Simulation summary

scheelite-type MoCaO4 (I4_1/a, #88) by DFT-HSE06 -> unit cell volume (Z = 4) 314.4 Å³
SiGe (P-3m1) by DFT (LDA) -> unit cell volume 83.57 Å³, number of formula units Z 2
Cs2K2Cd4AsP3 (Cm) by HISS -> unit cell volume (24 atoms) 738.0 Å³
RaIn2Ga2 (I4/mmm) by DFT-r2SCAN -> unit cell volume (10 atoms) 270.9 Å³, volume per atom 27.09 Å³
C14H22N8O12 (P-1, #2) by r²SCAN+rVV10 -> unit cell volume (Z = 1) 499.5 Å³
VNb3O8 (C222, #21) by DFT-PBEsol -> unit cell volume 270.7 Å³, number of formula units Z 2, volume per atom 11.28 Å³
NbCuLiO4 (C2/c, #15) by r²SCAN+D4 -> unit cell volume 313.3 Å³, number of formula units Z 4, volume per atom 11.19 Å³
WSr2BaO6 (C2/m, #12) by DFT-r2SCAN -> unit cell volume 318.1 Å³, number of formula units Z 2, volume per atom 15.90 Å³
GaAg3Eu (I4mm, #107) by DFT-PBEsol -> unit cell volume (10 atoms) 206.3 Å³
BiRbF6 (R-3, #148) by PBE0 -> unit cell volume (hexagonal axes, Z = 3) 441.4 Å³
Zr2YN3 (P-3m1, #164) by DFT-PBEsol -> unit cell volume 74.89 Å³, number of formula units Z 1, volume per atom 12.48 Å³
Be2CaAs2 (P-3m1, #164) by PET-MAD-S 1.6 (machine-learned potential) -> unit cell volume 88.37 Å³, number of atoms in the cell 5, volume per atom 17.67 Å³